gillardite (Cu3Ni(OH)6Cl2) by r2SCAN meta-GGA (remark: the magnetic order is undecided) -> total magnetic moment 5.00 μB per formula unit
Tm5Ag12In3 [R-3m] by DFT (PBE) (remark: 4f moments left out) -> total magnetic moment 0.00 μB per formula unit
Fe2Pd [P-3m1] by HSE06 hybrid DFT (remark: another spin order may be lower) -> total magnetic moment 6.81 μB per formula unit
BaGa7 [P4/mmm] by r2SCAN meta-GGA -> total magnetic moment 0.00 μB per formula unit
Li2CrN2 [P-4m2] by r2SCAN meta-GGA -> total magnetic moment 2.0 μB per formula unit
Y2Ni9Ga [Cmmm] by r2SCAN meta-GGA -> total magnetic moment 1.88 μB per formula unit
Mg11Ni2Mn7Ge10O40 [R-3m] by r2SCAN+U -> total magnetic moment 0.00 μB per formula unit
Cr3B4 [Immm] by r2SCAN meta-GGA -> total magnetic moment 0.00 μB per formula unit